Computed values

Compound	Space group	Functional	Result
NaRbAu2	P4/mmm	PBEsol	unit-cell volume 104.7 Å³; number of formula units Z 1; volume per atom 26.18 Å³
Li8SnO6	R-3	PBEsol	unit-cell volume (hexagonal axes, Z = 3) 393.9 Å³
ordered Mg0.5Cd0.25Zn0.25Se	I-42m	r²SCAN+rVV10	unit-cell volume 409.9 Å³; number of atoms in the cell 16; volume per atom 25.62 Å³
YScN2	P4/mmm	r2SCAN	unit-cell volume 52.68 Å³; number of formula units Z 1
KC6OF5·2H2O	C2/c	r²SCAN+rVV10	unit-cell volume 830.7 Å³; number of formula units Z 4; volume per atom 10.93 Å³
bixbyite Al2O3	Ia-3	SevenNet-l3i5+D3(BJ) (machine-learned potential)	unit-cell volume (Z = 16) 710.2 Å³
BiOF	R-3m	r²SCAN+D4	unit-cell volume (hexagonal axes, 18 atoms) 275.6 Å³
TaWAl4	Cmmm	PBEsol	unit-cell volume 187.5 Å³; number of atoms in the cell 12; volume per atom 15.62 Å³
Al2(CN2)3	Cmmm	PBE	unit-cell volume (Z = 2) 609.8 Å³
Nb32N3	P2/m	r2SCAN	unit-cell volume 595.7 Å³; number of atoms in the cell 35
Rb3AlO3	C2/m	r2SCAN	unit-cell volume (28 atoms) 544.3 Å³
Pd2Si	Fm-3m	vdW-DF3-opt1	unit-cell volume (12 atoms) 184.0 Å³; volume per atom 15.33 Å³
Na2BaOsH6	F-43m	r2SCAN	unit-cell volume 490.0 Å³; number of formula units Z 4; volume per atom 12.25 Å³
Sn3SiO8	R-3	PBEsol	unit-cell volume (hexagonal axes) 377.7 Å³; number of formula units Z 3; volume per atom 10.49 Å³
Te2Se	P63mc	rev-vdW-DF2	unit-cell volume (Z = 2) 180.0 Å³
WZ InP	-	PBE	unit-cell volume (4 atoms) 105.7 Å³
Tl3YSe3	P21/m	r²SCAN+rVV10	unit-cell volume 438.5 Å³; number of formula units Z 2
CuSnBiTe	R3m	MS-PBEl	unit-cell volume (hexagonal axes, 12 atoms) 374.2 Å³
PdCuPTe2	Cmc21	PBEsol	unit-cell volume 425.2 Å³; number of atoms in the cell 20
RbTlHg2Cl6	P4/mmm	HSEsol	unit-cell volume 269.6 Å³; number of formula units Z 1
CaPtSn	P213	SG4	unit-cell volume 307.2 Å³; number of formula units Z 4
FeMn3Al2	P4/mmm	r2SCAN	unit-cell volume 80.62 Å³; number of formula units Z 1; volume per atom 13.44 Å³
LaMoO5	P21/c	r2SCAN	unit-cell volume 458.9 Å³; number of atoms in the cell 28
HfAgGe2	P4/nmm	PBEsol	unit-cell volume 138.7 Å³; number of formula units Z 2
VSi2	I4/mmm	PET-OMat-S (machine-learned potential)	unit-cell volume 77.44 Å³; number of formula units Z 2
KAlVO4	Cm	PBE+U	unit-cell volume 471.0 Å³; number of atoms in the cell 28
ordered Hg0.75Zn0.25Se0.5Te0.5	R3m	PBEsol	unit-cell volume (hexagonal axes, 24 atoms) 719.4 Å³; volume per atom 29.97 Å³
CuAg	Pmma	PBEsol	unit-cell volume 56.32 Å³; number of atoms in the cell 4
Li4InO2	C2/m	r2SCAN	unit-cell volume (Z = 8) 623.3 Å³
LiNbO3-type ZnGeO3	R3c	r²SCANh	unit-cell volume (hexagonal axes) 282.8 Å³; number of atoms in the cell 30
AlBiO4	Cmmm	r2SCAN	unit-cell volume (Z = 2) 134.2 Å³
CsP3O8	P-3	r²SCAN+rVV10	unit-cell volume (Z = 1) 162.6 Å³